{"compound": "C(100) [Fd-3m]/MgTe2(100) [Pa-3] stack", "method": "r2SCAN+rVV10", "interface separation energy [J/m2]": 0.971, "minimum interfacial distance [angstrom]": 2.23, "interface dipole barrier [eV]": 0.254}
{"compound": "Re(0001) on TiN(001) (rock salt structure)", "method": "r2SCAN+rVV10", "work of interfacial separation per unit area [J/m2]": 2.77, "metal–substrate work of adhesion W_a (not exceeding 2σ_metal) [J/m2]": 2.77, "equilibrium contact angle [deg]": 97.9, "metal–substrate distance [angstrom]": 2.26}
{"compound": "AgCuS(110) [Cmcm]/Si(110) [Fd-3m] stack, fit 2", "method": "r2SCAN+rVV10", "interface separation energy [J/m2]": 1.67, "minimum interfacial distance [angstrom]": 2.25, "interface dipole barrier [eV]": -0.461}
{"compound": "interface between Na(110) and TaN-terminated Ta2N(−12−11) (ε-Fe2N structure)", "method": "r2SCAN+rVV10", "work of interfacial separation per unit area [J/m2]": 1.12, "metal–substrate work of adhesion W_a (not exceeding 2σ_metal) [J/m2]": 0.526, "equilibrium contact angle [deg]": 0, "metal–substrate distance [angstrom]": 2.62}
{"compound": "BN(110) [F-43m]/BiO2(100) [C2/c] stack", "method": "r2SCAN+rVV10", "interface separation energy [J/m2]": 0.265, "minimum interfacial distance [angstrom]": 2.98, "interface dipole barrier [eV]": 0.0373}
{"compound": "Pt(111) [Fm-3m]/Cu2ZnGeSe4(103) [I-42m] stack, fit 2", "method": "r2SCAN+rVV10", "remark": "this method failed a lab check: work of separation", "interface separation energy [J/m2]": 2.02}
{"compound": "P2/c ZnWO4(010) on R-3m GaGeTe(0001)", "method": "r2SCAN+rVV10", "interface separation energy [J/m2]": 0.304, "minimum interfacial distance [angstrom]": 3.29, "interface dipole barrier [eV]": 0.133}
{"compound": "ScTe(10-10) [P63/mmc]/ZrGe(001) [Pnma] stack", "method": "r2SCAN+rVV10", "interface separation energy [J/m2]": 0.895, "minimum interfacial distance [angstrom]": 2.74, "work function difference (ScTe minus ZrGe) [eV]": -0.176}